{"formula": "BiCdS2Cl", "sg": "Pnma, No. 62", "xc": "r²SCAN", "lattice vibrational free energy at 50 K [meV/atom]": 27, "lattice vibrational free energy at 100 K [meV/atom]": 21, "lattice vibrational free energy at 200 K [meV/atom]": -2, "lattice vibrational free energy at 298 K [meV/atom]": -37, "lattice vibrational free energy at 600 K [meV/atom]": -186, "lattice vibrational free energy at 1000 K [meV/atom]": -444}
{"formula": "CaMg5S6", "sg": "C2/m, No. 12", "xc": "r²SCAN", "lattice vibrational free energy at 50 K [meV/atom]": 41, "lattice vibrational free energy at 100 K [meV/atom]": 39, "lattice vibrational free energy at 200 K [meV/atom]": 27, "lattice vibrational free energy at 298 K [meV/atom]": 5, "lattice vibrational free energy at 600 K [meV/atom]": -105, "lattice vibrational free energy at 1000 K [meV/atom]": -309}
{"formula": "MgZnS2", "sg": "P-4m2, No. 115", "xc": "r²SCAN", "lattice vibrational free energy at 50 K [meV/atom]": 43, "lattice vibrational free energy at 100 K [meV/atom]": 40, "lattice vibrational free energy at 200 K [meV/atom]": 26, "lattice vibrational free energy at 298 K [meV/atom]": 2, "lattice vibrational free energy at 600 K [meV/atom]": -111, "lattice vibrational free energy at 1000 K [meV/atom]": -320}
{"formula": "NaMg(SO4)F", "sg": "C2/c", "xc": "r²SCAN", "lattice vibrational free energy at 50 K [meV/atom]": 83, "lattice vibrational free energy at 100 K [meV/atom]": 82, "lattice vibrational free energy at 200 K [meV/atom]": 73, "lattice vibrational free energy at 298 K [meV/atom]": 57, "lattice vibrational free energy at 600 K [meV/atom]": -25, "lattice vibrational free energy at 1000 K [meV/atom]": -185}
{"formula": "BaCa(HPO4)2", "sg": "P21/c", "xc": "r²SCAN", "lattice vibrational free energy at 50 K [meV/atom]": 114, "lattice vibrational free energy at 100 K [meV/atom]": 112, "lattice vibrational free energy at 200 K [meV/atom]": 104, "lattice vibrational free energy at 298 K [meV/atom]": 89, "lattice vibrational free energy at 600 K [meV/atom]": 15, "lattice vibrational free energy at 1000 K [meV/atom]": -131}
{"formula": "Sr2Sn(OH)8", "sg": "P2_1/c, No. 14", "xc": "r²SCAN", "lattice vibrational free energy at 50 K [meV/atom]": 164, "lattice vibrational free energy at 100 K [meV/atom]": 162, "lattice vibrational free energy at 200 K [meV/atom]": 155, "lattice vibrational free energy at 298 K [meV/atom]": 142, "lattice vibrational free energy at 600 K [meV/atom]": 73, "lattice vibrational free energy at 1000 K [meV/atom]": -63}
{"formula": "MnNb4O12", "sg": "P1, No. 1", "xc": "r²SCAN+U", "lattice vibrational free energy at 50 K [meV/atom]": 72, "lattice vibrational free energy at 100 K [meV/atom]": 71, "lattice vibrational free energy at 200 K [meV/atom]": 63, "lattice vibrational free energy at 298 K [meV/atom]": 48, "lattice vibrational free energy at 600 K [meV/atom]": -33, "lattice vibrational free energy at 1000 K [meV/atom]": -194}
{"formula": "Sn2MoF8", "sg": "P-1, No. 2", "xc": "r²SCAN+U+rVV10", "lattice vibrational free energy at 50 K [meV/atom]": 44, "lattice vibrational free energy at 100 K [meV/atom]": 40, "lattice vibrational free energy at 200 K [meV/atom]": 23, "lattice vibrational free energy at 298 K [meV/atom]": -3, "lattice vibrational free energy at 600 K [meV/atom]": -124, "lattice vibrational free energy at 1000 K [meV/atom]": -343}
{"formula": "MnHfO3", "sg": "R-3, No. 148", "xc": "r²SCAN+U", "lattice vibrational free energy at 50 K [meV/atom]": 60, "lattice vibrational free energy at 100 K [meV/atom]": 58, "lattice vibrational free energy at 200 K [meV/atom]": 48, "lattice vibrational free energy at 298 K [meV/atom]": 30, "lattice vibrational free energy at 600 K [meV/atom]": -62, "lattice vibrational free energy at 1000 K [meV/atom]": -241}
{"formula": "ZrTiS4", "sg": "C2/m, No. 12", "xc": "r²SCAN+rVV10", "lattice vibrational free energy at 50 K [meV/atom]": 41, "lattice vibrational free energy at 100 K [meV/atom]": 38, "lattice vibrational free energy at 200 K [meV/atom]": 24, "lattice vibrational free energy at 298 K [meV/atom]": 0.0, "lattice vibrational free energy at 600 K [meV/atom]": -115, "lattice vibrational free energy at 1000 K [meV/atom]": -326}
{"formula": "Sr2InHfO6", "sg": "P2_1/c, No. 14", "xc": "r²SCAN", "lattice vibrational free energy at 50 K [meV/atom]": 49, "lattice vibrational free energy at 100 K [meV/atom]": 46, "lattice vibrational free energy at 200 K [meV/atom]": 33, "lattice vibrational free energy at 298 K [meV/atom]": 10, "lattice vibrational free energy at 600 K [meV/atom]": -100, "lattice vibrational free energy at 1000 K [meV/atom]": -302}
{"formula": "AuInO2", "sg": "R-3m", "xc": "r²SCAN", "lattice vibrational free energy at 50 K [meV/atom]": 53, "lattice vibrational free energy at 100 K [meV/atom]": 50, "lattice vibrational free energy at 200 K [meV/atom]": 35, "lattice vibrational free energy at 298 K [meV/atom]": 11, "lattice vibrational free energy at 600 K [meV/atom]": -99, "lattice vibrational free energy at 1000 K [meV/atom]": -301}
{"formula": "SmEr3S6", "sg": "P2_1/m, No. 11", "xc": "r²SCAN", "lattice vibrational free energy at 50 K [meV/atom]": 34, "lattice vibrational free energy at 100 K [meV/atom]": 30, "lattice vibrational free energy at 200 K [meV/atom]": 13, "lattice vibrational free energy at 298 K [meV/atom]": -16, "lattice vibrational free energy at 600 K [meV/atom]": -145, "lattice vibrational free energy at 1000 K [meV/atom]": -375}
{"formula": "C7H2NBr2Cl", "sg": "P2_1/m, No. 11", "xc": "r²SCAN+rVV10", "lattice vibrational free energy at 50 K [meV/atom]": 145, "lattice vibrational free energy at 100 K [meV/atom]": 142, "lattice vibrational free energy at 200 K [meV/atom]": 132, "lattice vibrational free energy at 298 K [meV/atom]": 116, "lattice vibrational free energy at 600 K [meV/atom]": 43, "lattice vibrational free energy at 1000 K [meV/atom]": -98}
{"formula": "Ba2H2Se", "sg": "P-3m1, No. 164", "xc": "r²SCAN+rVV10", "lattice vibrational free energy at 50 K [meV/atom]": 60, "lattice vibrational free energy at 100 K [meV/atom]": 56, "lattice vibrational free energy at 200 K [meV/atom]": 37, "lattice vibrational free energy at 298 K [meV/atom]": 11, "lattice vibrational free energy at 600 K [meV/atom]": -107, "lattice vibrational free energy at 1000 K [meV/atom]": -318}
{"formula": "BaSm2PtO5", "sg": "P4/mbm", "xc": "r²SCAN", "lattice vibrational free energy at 50 K [meV/atom]": 50, "lattice vibrational free energy at 100 K [meV/atom]": 47, "lattice vibrational free energy at 200 K [meV/atom]": 33, "lattice vibrational free energy at 298 K [meV/atom]": 10, "lattice vibrational free energy at 600 K [meV/atom]": -100, "lattice vibrational free energy at 1000 K [meV/atom]": -303}
{"formula": "CoScTe", "sg": "F-43m", "xc": "r²SCAN", "lattice vibrational free energy at 50 K [meV/atom]": 35, "lattice vibrational free energy at 100 K [meV/atom]": 32, "lattice vibrational free energy at 200 K [meV/atom]": 17, "lattice vibrational free energy at 298 K [meV/atom]": -9, "lattice vibrational free energy at 600 K [meV/atom]": -130, "lattice vibrational free energy at 1000 K [meV/atom]": -351}
{"formula": "scandium(III) selenide", "sg": "C2/c, No. 15", "xc": "r²SCAN", "lattice vibrational free energy at 50 K [meV/atom]": 29, "lattice vibrational free energy at 100 K [meV/atom]": 26, "lattice vibrational free energy at 200 K [meV/atom]": 6, "lattice vibrational free energy at 298 K [meV/atom]": -24, "lattice vibrational free energy at 600 K [meV/atom]": -161, "lattice vibrational free energy at 1000 K [meV/atom]": -402}
{"formula": "Rb3PbCl5", "sg": "Pnma, No. 62", "xc": "r²SCAN+rVV10", "lattice vibrational free energy at 50 K [meV/atom]": 18, "lattice vibrational free energy at 100 K [meV/atom]": 10, "lattice vibrational free energy at 200 K [meV/atom]": -19, "lattice vibrational free energy at 298 K [meV/atom]": -61, "lattice vibrational free energy at 600 K [meV/atom]": -233, "lattice vibrational free energy at 1000 K [meV/atom]": -521}
{"formula": "A15 Ta3Sb", "xc": "r²SCAN", "lattice vibrational free energy at 50 K [meV/atom]": 26, "lattice vibrational free energy at 100 K [meV/atom]": 22, "lattice vibrational free energy at 200 K [meV/atom]": 1, "lattice vibrational free energy at 298 K [meV/atom]": -32, "lattice vibrational free energy at 600 K [meV/atom]": -175, "lattice vibrational free energy at 1000 K [meV/atom]": -424}
{"formula": "Er2OS2", "sg": "P2_1/c, No. 14", "xc": "r²SCAN", "lattice vibrational free energy at 50 K [meV/atom]": 42, "lattice vibrational free energy at 100 K [meV/atom]": 39, "lattice vibrational free energy at 200 K [meV/atom]": 24, "lattice vibrational free energy at 298 K [meV/atom]": -1, "lattice vibrational free energy at 600 K [meV/atom]": -117, "lattice vibrational free energy at 1000 K [meV/atom]": -331}
{"formula": "YAl3O6", "sg": "C2/c, No. 15", "xc": "r²SCAN", "lattice vibrational free energy at 50 K [meV/atom]": 84, "lattice vibrational free energy at 100 K [meV/atom]": 84, "lattice vibrational free energy at 200 K [meV/atom]": 78, "lattice vibrational free energy at 298 K [meV/atom]": 67, "lattice vibrational free energy at 600 K [meV/atom]": 0.0, "lattice vibrational free energy at 1000 K [meV/atom]": -142}
{"formula": "Ti2Ag", "sg": "I4/mmm, No. 139", "xc": "r²SCAN", "lattice vibrational free energy at 50 K [meV/atom]": 33, "lattice vibrational free energy at 100 K [meV/atom]": 30, "lattice vibrational free energy at 200 K [meV/atom]": 12, "lattice vibrational free energy at 298 K [meV/atom]": -16, "lattice vibrational free energy at 600 K [meV/atom]": -146, "lattice vibrational free energy at 1000 K [meV/atom]": -376}
{"formula": "LiOsF6", "sg": "R-3, No. 148", "xc": "r²SCAN", "lattice vibrational free energy at 50 K [meV/atom]": 58, "lattice vibrational free energy at 100 K [meV/atom]": 55, "lattice vibrational free energy at 200 K [meV/atom]": 43, "lattice vibrational free energy at 298 K [meV/atom]": 22, "lattice vibrational free energy at 600 K [meV/atom]": -79, "lattice vibrational free energy at 1000 K [meV/atom]": -269}
{"formula": "Sr2TaVO6", "sg": "I4/m, No. 87", "xc": "r²SCAN+U", "lattice vibrational free energy at 50 K [meV/atom]": 60, "lattice vibrational free energy at 100 K [meV/atom]": 59, "lattice vibrational free energy at 200 K [meV/atom]": 48, "lattice vibrational free energy at 298 K [meV/atom]": 29, "lattice vibrational free energy at 600 K [meV/atom]": -65, "lattice vibrational free energy at 1000 K [meV/atom]": -246}
{"formula": "AgSn4(PO4)6", "sg": "P-1, No. 2", "xc": "r²SCAN", "lattice vibrational free energy at 50 K [meV/atom]": 91, "lattice vibrational free energy at 100 K [meV/atom]": 89, "lattice vibrational free energy at 200 K [meV/atom]": 81, "lattice vibrational free energy at 298 K [meV/atom]": 66, "lattice vibrational free energy at 600 K [meV/atom]": -10, "lattice vibrational free energy at 1000 K [meV/atom]": -163}